Computed values

DFT (r2SCAN) run on Mg3Zn11 (space group No. 187) finished: unit cell volume (Z = 1) = 219.5 Å³
MACE-MPA-0 (machine-learned potential) run on Co4CuSi7 (space group P-43m) finished: unit cell volume = 155.8 Å³, number of atoms in the cell = 12
HSE12 run on Sc3VRu4 (space group No. 123) finished: volume of the unit cell (Z = 1) = 122.5 Å³, volume per atom = 15.32 Å³
DFT (PBE) run on ThCr2Si2-type YIr2Si2 finished: volume of the conventional unit cell (Z = 2) = 166.2 Å³
DFT (r2SCAN) run on Sr3Ag2Sc2O5S2 (space group No. 139) finished: volume of the conventional unit cell (28 atoms) = 458.6 Å³, volume per atom = 16.38 Å³
PET-OMAD-S+D3(BJ) (machine-learned potential) run on trizinc divanadate (space group No. 166) finished: unit cell volume (hexagonal axes, Z = 3) = 419.9 Å³
DFT (r2SCAN) run on Zr2CS2 (space group P-3m1) finished: volume of the conventional unit cell = 95.80 Å³, number of formula units Z = 1
DFT (PBEsol) run on SiGe (space group R3) finished: unit cell volume (hexagonal axes) = 770.9 Å³, number of formula units Z = 18
DFT (PBEsol) run on PtNiSi (space group I-4m2) finished: conventional cell volume (6 atoms) = 82.36 Å³, volume per atom = 13.73 Å³
hybrid DFT (HSE06) run on K3AgBr3I (space group Cm) finished: conventional cell volume (Z = 2) = 597.2 Å³
DFT (r2SCAN) run on Eu2SiO4 (space group P-3m1) finished: unit cell volume = 204.8 Å³, number of formula units Z = 2, volume per atom = 14.63 Å³
r2SCAN+rVV10 run on VPt2Ni2 (space group No. 12) finished: conventional cell volume (Z = 2) = 127.5 Å³
DFT (r2SCAN) run on Y4InSnC2 (space group No. 187) finished: unit-cell volume = 182.2 Å³, number of atoms in the cell = 8, volume per atom = 22.78 Å³
WC run on Cs4KAu5 (space group P4/mmm) finished: volume of the unit cell = 336.9 Å³, number of formula units Z = 1
hybrid DFT (HSE06) run on KHf2N3 (space group No. 139) finished: volume of the unit cell (12 atoms) = 183.8 Å³
DFT-LDA run on Ni8Al3B (space group No. 89) finished: unit cell volume (12 atoms) = 129.4 Å³, volume per atom = 10.78 Å³
hybrid DFT (HSE06) run on Y4Si3GeO14 (space group No. 4) finished: unit cell volume = 544.6 Å³, number of formula units Z = 2
DFT (PBEsol) run on IrAsTe (space group No. 31) finished: unit-cell volume = 121.9 Å³, number of atoms in the cell = 6
DFT (r2SCAN) run on Rh4Sn3P (space group No. 6) finished: volume of the conventional unit cell = 139.7 Å³, number of atoms in the cell = 8, volume per atom = 17.46 Å³
DFT (r2SCAN) run on Ti3VGe2C2 (space group No. 156) finished: cell volume (8 atoms) = 103.1 Å³
Hartree-Fock run on Zn2Sb2O7 (space group No. 12) finished: volume of the unit cell (Z = 2) = 318.7 Å³
RPBE run on zirconium triselenide (space group No. 11) finished: conventional cell volume = 243.8 Å³, number of formula units Z = 2
DFT (r2SCAN) run on Cs2BiF6 (space group Fm-3m) finished: conventional cell volume (36 atoms) = 812.9 Å³, volume per atom = 22.58 Å³
DFT (r2SCAN) run on Hf6RuRh5 (space group No. 65) finished: cell volume V = 411.6 Å³, number of formula units Z = 2, volume per atom = 17.15 Å³
revPBE+D3 run on HfAg (space group No. 129) finished: cell volume V = 75.20 Å³, number of formula units Z = 2
DFT-LDA run on Li2NaAs (space group No. 225) finished: unit-cell volume (Z = 4) = 245.9 Å³
DFT (r2SCAN) run on Y2Pt4AgGa3 (space group No. 115) finished: volume of the conventional unit cell (Z = 1) = 185.9 Å³
MACE-MPA-0 (machine-learned potential) run on zircon-type LuCrO4 finished: volume of the unit cell = 313.2 Å³, number of formula units Z = 4
DFT (PBEsol) run on Ga4PN3 (space group No. 221) finished: volume of the unit cell (Z = 1) = 91.37 Å³, volume per atom = 11.42 Å³
MS2 run on ZnB12O14(OH)10 (space group No. 14) finished: volume of the unit cell = 846.0 Å³, number of atoms in the cell = 94
PET-OMat-S (machine-learned potential) run on TaAu2Cu (space group No. 123) finished: unit cell volume = 65.09 Å³, number of atoms in the cell = 4, volume per atom = 16.27 Å³
DFT (PBEsol) run on rutile HfO2 (space group P42/mnm) finished: unit-cell volume = 74.89 Å³, number of formula units Z = 2